DFT results

compound & space group & theory & result \\
\hline
beta-iron monoboride & - & DFT-r2SCAN & unit cell volume (Z = 4) 65.04 Å³; volume per atom 8.130 Å³ \\
SnPb$_{2}$O$_{3}$ & #11 & rev-vdW-DF2 & unit cell volume 235.8 Å³; number of formula units Z 2 \\
Ba$_{2}$CN$_{2}$O & #166 & DFT-PBEsol & unit cell volume (hexagonal axes, 18 atoms) 360.9 Å³ \\
ordered Ga$_{0.75}$Al$_{0.25}$P$_{0.5}$Sb$_{0.5}$ & #24 & DFT-PBE & unit cell volume 805.2 Å³; number of atoms in the cell 32; volume per atom 25.16 Å³ \\
Th$_{3}$P$_{4}$ (thorium(IV) phosphide) & #166 & DFT-PBEsol & unit cell volume (hexagonal axes, 21 atoms) 507.8 Å³ \\
Sr2NiMoO6 & I4/m & DFT-PBEsol & unit cell volume (Z = 2) 238.0 Å³ \\
TlCd4O5 & R-3m & DFT-r2SCAN & unit cell volume (hexagonal axes) 408.6 Å³; number of formula units Z 3 \\
Ba$_{2}$FeTaO$_{6}$ (barium iron tantalate) & #225 & DFT-r2SCAN & unit cell volume (Z = 4) 534.8 Å³; volume per atom 13.37 Å³ \\
Fe$_{5}$Mn & #65 & DFT-r2SCAN & unit cell volume 147.4 Å³; number of formula units Z 2 \\
GaSc$_{2}$YN$_{4}$ & #47 & DFT-PBEsol & unit cell volume 92.61 Å³; number of formula units Z 1 \\
Cd4Zn9Mn2Ge3S18 & P3m1 & DFT-r2SCAN & unit cell volume (36 atoms) 762.1 Å³ \\
Ir$_{5}$MoZr$_{6}$ & #65 & DFT-r2SCAN & unit cell volume 428.4 Å³; number of formula units Z 2 \\
Co3Pd & Imm2 & SevenNet-l3i5 (machine-learned potential) & unit cell volume (Z = 2) 98.45 Å³ \\
SrCaCdPb & F-43m & DFT-r2SCAN & unit cell volume 499.4 Å³; number of atoms in the cell 16; volume per atom 31.21 Å³ \\
TiCa$_{2}$GeO$_{6}$ & #87 & DFT-PBEsol & unit cell volume 215.6 Å³; number of atoms in the cell 20 \\
AgPt$_{2}$Se$_{3}$ & #164 & DFT-PBEsol & unit cell volume (Z = 2) 238.9 Å³ \\
ZnCd$_{2}$MgS$_{4}$ & #156 & PET-MAD-S 1.6 (machine-learned potential) & unit cell volume 185.6 Å³; number of formula units Z 1 \\
Ga$_{2}$AgNaTe$_{4}$ & #82 & TPSSh & unit cell volume (Z = 2) 524.2 Å³; volume per atom 32.76 Å³ \\
rock-salt LaP & Fm-3m & DFT-PBEsol & unit cell volume (8 atoms) 213.4 Å³ \\
Heusler GaHfPd$_{2}$ & - & optB86b-vdW & unit cell volume (Z = 4) 259.5 Å³ \\
Au2ZnSnTe4 & I-4 & DFT-HSE06 & unit cell volume (Z = 2) 503.1 Å³; volume per atom 31.44 Å³ \\
W$_{2}$S$_{3}$Se & #156 & DFT (LDA) & unit cell volume 106.0 Å³; number of formula units Z 1 \\
double perovskite Cs$_{2}$AgAsBr$_{6}$ & - & r2SCAN+rVV10 & unit cell volume (Z = 4) 1282 Å³; volume per atom 32.04 Å³ \\
MoKCs$_{2}$Cl$_{6}$ & #225 & DFT-r2SCAN & unit cell volume (Z = 4) 1273 Å³; volume per atom 31.83 Å³ \\